Computed values

DFT (r2SCAN) predicts that the (10-10) surface of 2H-CuAlO2 has a surface IP of 4.8 eV.

hybrid DFT (HSE06) gives the (210) surface of anglesite (PbSO4) [Pnma] (ending in O over O and PbSO2, from the bulk band edges) a surface IP of 8.5 eV.

r²SCAN+rVV10 predicts that the (112) surface of AgAuCl4 [C2/c] (Cl-terminated, with Cl beneath, from the bulk band edges) has a surface IP of 7.0 eV.

hybrid DFT (HSE06) gives the (31-1) surface of Pb2(SO4)F2 [C2/c] (terminated by O (out of PbOF), with PbF (out of PbOF) and S beneath, from the bulk band edges) a surface IP of 6.9 eV.

r²SCAN+U predicts that the (001) surface of Sr3ZnCoO6 [C2/c] (O-terminated, with Sr beneath, from the bulk band edges) has a surface IP of 4.8 eV.

hybrid DFT (HSE06) gives the (20-1) surface of Sn2GeF8 [C2/m] (F-terminated, with F and 2 F beneath, from the bulk band edges) a surface IP of 7.9 eV.

BLYP predicts that the (100) surface of MgH2OCl2 [Pnma] (4.4 Å thick layer) has a surface IP of 6.7 eV.

DFT (r2SCAN) gives the (110) surface of Cs4TiO4 [P42/nmc] a surface IP of 2.9 eV.

r²SCAN+rVV10 gives the (110) surface of BeSnSb2 [I-42d] (ending in Sb over BeSn, from the bulk band edges) a surface IP of 4.7 eV.

HISS predicts that the (001) surface of CdS [P42/mnm] (10.4 Å thick layer) has a surface IP of 6.8 eV. In the lab, CdS (phase not stated) shows a surface ionisation energy of 7.26 eV (photothreshold).

DFT (r2SCAN) predicts that the (010) surface of CaB2C14 [Cmm2] has a surface IP of 1.9 eV.

DFT (r2SCAN) gives the (110) surface of half-Heusler LiMgP [F-43m] a surface IP of 4.8 eV.